Computed values

Crystal  Space group  Method  Result
Sc4IrCu3  P4/mmm, No. 123  r²SCAN  density of states at the Fermi level with spin-orbit coupling 0.61 per eV per atom; binding energy per atom relative to free atoms (SOC included) 4.76 eV atom⁻¹
SrPt2SnSb  P4/nmm, No. 129  r²SCAN  density of states at the Fermi level with spin-orbit coupling 0.41 per eV per atom
La6Si2BiTe3  C2/m, No. 12  r2SCAN+rVV10  density of states at the Fermi level with spin-orbit coupling 0.25 per eV per atom
VW5Ir6  Immm, No. 71  r²SCAN  density of states at the Fermi level with spin-orbit coupling 0.53 per eV per atom; binding energy per atom relative to free atoms (SOC included) 7.08 eV atom⁻¹